rubidium hexafluorogermanate in P63mc, No. 186, neutral vacancy on the Ge sublattice, 36-atom cell, from the pure elements / DFT-PBEsol (remark: doubtful: the cell, or its vacuum, may be too small for this result) / ΔEf 14.99 eV
orthorhombic potassium tetrathioantimonate, neutral vacancy on the S sublattice, S-rich / r2SCAN+rVV10 / ΔEf 1.06 eV
ScZr12Al3 in P4/mmm, neutral Zr vacancy (site 5 of 5), 32-atom cell, from the pure elements / DFT-HSE06 (remark: doubtful: it includes the strain energy of another functional's geometry) / ΔEf 2.45 eV
Te3SeO8 in P-1, No. 2, neutral vacancy on the Se sublattice, Se-rich / r2SCAN+rVV10 / ΔEf 3.69 eV
Mg2MnRh3 in P4/mmm, No. 123, neutral vacancy on the Mn sublattice, 24-atom cell, from the pure elements / DFT-PBEsol / ΔEf 2.18 eV
La2MnAgAs2O2 in P-4m2, No. 115, neutral vacancy on the Mn sublattice, Mn-rich / DFT-r2SCAN / ΔEf 1.99 eV
HZn2BO4 in P21, No. 4, neutral vacancy on the Zn sublattice (site 2 of 2), 32-atom cell, from the pure elements / SevenNet-l3i5 (machine-learned potential) / ΔEf 5.86 eV
Nb4ZnSnC2 in P-6m2, No. 187, neutral Zn on the Sn site, 32-atom cell, from the pure elements / PET-OMAD-S (machine-learned potential) / ΔEf -0.04 eV